First-principles data

Q: What does DFT-r2SCAN give for Ca2RuZn3 (space group R-3m)?
A: The daylight transmittance of a 10 nm film is 22 %, the hyperbolic window width is 0.00 eV and the mean imaginary dielectric constant ε₂ due to interband transitions at wavelengths of 800 to 2500 nm is 33.

Task: estimate the DFT-r2SCAN result for SrPdInGa (space group R3m).
Answer: daylight transmittance of a 10 nm film 46 %, hyperbolic window width 0.00 eV and mean imaginary dielectric constant ε₂ due to interband transitions at wavelengths of 800 to 2500 nm 20

Q: What does DFT-r2SCAN give for SrNbO3 (space group Cmcm)?
A: The daylight transmittance of a 10 nm film is 88 %, the hyperbolic window width is 1.40 eV and the mean imaginary dielectric constant ε₂ due to interband transitions at wavelengths of 800 to 2500 nm is 0.97.

Task: estimate the DFT-r2SCAN result for BaCa2LaAu4 (space group R-3m).
Answer: daylight transmittance of a 10 nm film 62 %, hyperbolic window width 0.00 eV and mean imaginary dielectric constant ε₂ due to interband transitions at wavelengths of 800 to 2500 nm 27

Task: estimate the DFT-r2SCAN result for Sc4HfZr3N8 (space group R-3m).
Answer: daylight transmittance of a 10 nm film 90 %, hyperbolic window width 0.00 eV and mean imaginary dielectric constant ε₂ due to interband transitions at wavelengths of 800 to 2500 nm 1.5

Task: estimate the DFT-r2SCAN result for Hf2ZrTiN4 (space group P2/m).
Answer: daylight transmittance of a 10 nm film 58 %, hyperbolic window width 0.00 eV and mean imaginary dielectric constant ε₂ due to interband transitions at wavelengths of 800 to 2500 nm 21

Q: What does r²SCAN+rVV10 give for Ba3Sr2Mg2Au4 (space group P-3m1)?
A: The daylight transmittance of a 10 nm film is 47 %, the hyperbolic window width is 0.00 eV and the mean imaginary dielectric constant ε₂ due to interband transitions at wavelengths of 800 to 2500 nm is 35.

Task: estimate the DFT-r2SCAN result for Ca2Pd4Sb3As (space group P-4m2).
Answer: daylight transmittance of a 10 nm film 53 %, hyperbolic window width 0.00 eV and mean imaginary dielectric constant ε₂ due to interband transitions at wavelengths of 800 to 2500 nm 40

Q: What does DFT-r2SCAN give for Y6SeS5 (space group C2/m)?
A: The daylight transmittance of a 10 nm film is 71 %, the hyperbolic window width is 0.00 eV and the mean imaginary dielectric constant ε₂ due to interband transitions at wavelengths of 800 to 2500 nm is 23.

Task: estimate the DFT-r2SCAN result for CaAgAu2Zn2 (space group P-3m1).
Answer: daylight transmittance of a 10 nm film 31 %, hyperbolic window width 0.00 eV and mean imaginary dielectric constant ε₂ due to interband transitions at wavelengths of 800 to 2500 nm 40

Task: estimate the DFT-r2SCAN result for PdSe (space group R3m).
Answer: daylight transmittance of a 10 nm film 27 %, hyperbolic window width 0.00 eV and mean imaginary dielectric constant ε₂ due to interband transitions at wavelengths of 800 to 2500 nm 34

Q: What does r²SCAN+rVV10 give for LaTh4Se5 (space group C2/m)?
A: The daylight transmittance of a 10 nm film is 64 %, the hyperbolic window width is 0.00 eV and the mean imaginary dielectric constant ε₂ due to interband transitions at wavelengths of 800 to 2500 nm is 27.